Compound; Symmetry; Case; Functional; Remark; Result
C6H8O4Zn; P-1; electrons; r2SCAN+SOC; The electrons are so heavy that they may hop rather than move in bands, which the calculation assumes; "Seebeck coefficient at 300 K and a carrier concentration of 1e+18 cm⁻³ -720 uV/K; Seebeck coefficient at 300 K and a carrier concentration of 1e+19 cm⁻³ -522 uV/K; Seebeck coefficient at 300 K and a carrier concentration of 1e+20 cm⁻³ -325 uV/K; Seebeck coefficient at 300 K and a carrier concentration of 1e+21 cm⁻³ -136 uV/K"
trigonal Bi2O2S; No. 164; conduction electrons; r2SCAN+SOC; -; "Seebeck coefficient at 300 K and a carrier concentration of 1e+18 cm⁻³ -435 uV/K; Seebeck coefficient at 300 K and a carrier concentration of 1e+19 cm⁻³ -250 uV/K; Seebeck coefficient at 300 K and a carrier concentration of 1e+20 cm⁻³ -152 uV/K; Seebeck coefficient at 300 K and a carrier concentration of 1e+21 cm⁻³ -71 uV/K"
monoclinic SrNb2O6; No. 12; positive charge carriers (holes); HSE06+SOC; -; "Seebeck coefficient at 300 K and a carrier concentration of 1e+18 cm⁻³ 709 uV/K; Seebeck coefficient at 300 K and a carrier concentration of 1e+19 cm⁻³ 511 uV/K; Seebeck coefficient at 300 K and a carrier concentration of 1e+20 cm⁻³ 320 uV/K; Seebeck coefficient at 300 K and a carrier concentration of 1e+21 cm⁻³ 162 uV/K"
rutile (TiO2); -; positive charge carriers (holes); HSE06+SOC; -; "Seebeck coefficient at 300 K and a carrier concentration of 1e+18 cm⁻³ 597 uV/K; Seebeck coefficient at 300 K and a carrier concentration of 1e+19 cm⁻³ 399 uV/K; Seebeck coefficient at 300 K and a carrier concentration of 1e+20 cm⁻³ 206 uV/K; Seebeck coefficient at 300 K and a carrier concentration of 1e+21 cm⁻³ 56 uV/K"
NdPdAs; P63/mmc; electrons; HSE06; -; "Seebeck coefficient at 300 K and a carrier concentration of 1e+18 cm⁻³ -12 uV/K; Seebeck coefficient at 300 K and a carrier concentration of 1e+19 cm⁻³ -12 uV/K; Seebeck coefficient at 300 K and a carrier concentration of 1e+20 cm⁻³ -14 uV/K; Seebeck coefficient at 300 K and a carrier concentration of 1e+21 cm⁻³ -24 uV/K"
monoclinic CaGeO3; No. 15; positive charge carriers (holes); r2SCAN+SOC; -; "Seebeck coefficient at 300 K and a carrier concentration of 1e+18 cm⁻³ 675 uV/K; Seebeck coefficient at 300 K and a carrier concentration of 1e+19 cm⁻³ 478 uV/K; Seebeck coefficient at 300 K and a carrier concentration of 1e+20 cm⁻³ 285 uV/K; Seebeck coefficient at 300 K and a carrier concentration of 1e+21 cm⁻³ 124 uV/K"
Ba2Zn2Sb2O; P63/mmc; holes; r2SCAN+SOC; The undoped crystal's own electrons and holes change the coefficient by 10 μV/K or more up to 10¹⁹ per cm³ at 900 K, and the second set's often at heavier doping and lower temperature too. Those values hang on the gap, and on giving electrons and holes the same relaxation time. r2SCAN usually makes a gap too narrow. HSE06 gives these bands a gap of 0.85 eV; "Seebeck coefficient at 300 K and a carrier concentration of 1e+18 cm⁻³ 289 uV/K; Seebeck coefficient at 300 K and a carrier concentration of 1e+19 cm⁻³ 129 uV/K; Seebeck coefficient at 300 K and a carrier concentration of 1e+20 cm⁻³ 66 uV/K"
matlockite-type CaHCl; -; conduction electrons; HSE06+SOC; -; "Seebeck coefficient at 300 K and a carrier concentration of 1e+18 cm⁻³ -437 uV/K; Seebeck coefficient at 300 K and a carrier concentration of 1e+19 cm⁻³ -244 uV/K; Seebeck coefficient at 300 K and a carrier concentration of 1e+20 cm⁻³ -86 uV/K; Seebeck coefficient at 300 K and a carrier concentration of 1e+21 cm⁻³ -26 uV/K"
tetragonal Zn2SnSiP4; No. 82; positive charge carriers (holes); HSE06+SOC; -; "Seebeck coefficient at 300 K and a carrier concentration of 1e+18 cm⁻³ 520 uV/K; Seebeck coefficient at 300 K and a carrier concentration of 1e+19 cm⁻³ 328 uV/K; Seebeck coefficient at 300 K and a carrier concentration of 1e+20 cm⁻³ 164 uV/K; Seebeck coefficient at 300 K and a carrier concentration of 1e+21 cm⁻³ 52 uV/K"
monoclinic Y2Ti4O11; No. 15; conduction electrons; HSE06+SOC; The electrons are so heavy that they may hop rather than move in bands, which the calculation assumes; "Seebeck coefficient at 300 K and a carrier concentration of 1e+18 cm⁻³ -728 uV/K; Seebeck coefficient at 300 K and a carrier concentration of 1e+19 cm⁻³ -530 uV/K; Seebeck coefficient at 300 K and a carrier concentration of 1e+20 cm⁻³ -334 uV/K; Seebeck coefficient at 300 K and a carrier concentration of 1e+21 cm⁻³ -152 uV/K"
rhombohedral Ti2FeNiSb2; No. 160; positive charge carriers (holes); r2SCAN+SOC; The undoped crystal's own electrons and holes change the coefficient by 10 μV/K or more up to 10¹⁹ per cm³ at 900 K, and the second set's often at heavier doping and lower temperature too. Those values hang on the gap, and on giving electrons and holes the same relaxation time. HSE06 gives these bands a gap of 1.50 eV; "Seebeck coefficient at 300 K and a carrier concentration of 1e+18 cm⁻³ 627 uV/K; Seebeck coefficient at 300 K and a carrier concentration of 1e+19 cm⁻³ 430 uV/K; Seebeck coefficient at 300 K and a carrier concentration of 1e+20 cm⁻³ 239 uV/K; Seebeck coefficient at 300 K and a carrier concentration of 1e+21 cm⁻³ 99 uV/K"
3R-MoTe2; No. 160; positive charge carriers (holes); HSE06+SOC; -; "Seebeck coefficient at 300 K and a carrier concentration of 1e+18 cm⁻³ 589 uV/K; Seebeck coefficient at 300 K and a carrier concentration of 1e+19 cm⁻³ 391 uV/K; Seebeck coefficient at 300 K and a carrier concentration of 1e+20 cm⁻³ 197 uV/K; Seebeck coefficient at 300 K and a carrier concentration of 1e+21 cm⁻³ 54 uV/K"
rhombohedral As2TeSe2; No. 166; conduction electrons; HSE06+SOC; -; "Seebeck coefficient at 300 K and a carrier concentration of 1e+18 cm⁻³ -346 uV/K; Seebeck coefficient at 300 K and a carrier concentration of 1e+19 cm⁻³ -165 uV/K; Seebeck coefficient at 300 K and a carrier concentration of 1e+20 cm⁻³ -72 uV/K; Seebeck coefficient at 300 K and a carrier concentration of 1e+21 cm⁻³ -31 uV/K"
tetragonal Cu2ZnSiSe4; No. 121; conduction electrons; r2SCAN+SOC; The undoped crystal's own electrons and holes change the coefficient by 10 μV/K or more up to 10¹⁸ per cm³ at 900 K, and the second set's often at heavier doping and lower temperature too. Those values hang on the gap, and on giving electrons and holes the same relaxation time. r2SCAN usually makes a gap too narrow. HSE06 gives these bands a gap of 1.50 eV; "Seebeck coefficient at 300 K and a carrier concentration of 1e+18 cm⁻³ -235 uV/K; Seebeck coefficient at 300 K and a carrier concentration of 1e+19 cm⁻³ -85 uV/K; Seebeck coefficient at 300 K and a carrier concentration of 1e+20 cm⁻³ -47 uV/K"
orthorhombic Pr2NCl3; No. 72; positive charge carriers (holes); r2SCAN+SOC; -; "Seebeck coefficient at 300 K and a carrier concentration of 1e+18 cm⁻³ 725 uV/K; Seebeck coefficient at 300 K and a carrier concentration of 1e+19 cm⁻³ 526 uV/K; Seebeck coefficient at 300 K and a carrier concentration of 1e+20 cm⁻³ 331 uV/K; Seebeck coefficient at 300 K and a carrier concentration of 1e+21 cm⁻³ 145 uV/K"
orthorhombic Al5Sb3Te3; No. 25; positive charge carriers (holes); r2SCAN+SOC; The undoped crystal's own electrons and holes change the coefficient by 10 μV/K or more up to 10¹⁸ per cm³ at 900 K, and the second set's often at heavier doping and lower temperature too. Those values hang on the gap, and on giving electrons and holes the same relaxation time. r2SCAN usually makes a gap too narrow. HSE06 gives these bands a gap of 1.43 eV; "Seebeck coefficient at 300 K and a carrier concentration of 1e+18 cm⁻³ 508 uV/K; Seebeck coefficient at 300 K and a carrier concentration of 1e+19 cm⁻³ 311 uV/K; Seebeck coefficient at 300 K and a carrier concentration of 1e+20 cm⁻³ 124 uV/K; Seebeck coefficient at 300 K and a carrier concentration of 1e+21 cm⁻³ 18 uV/K"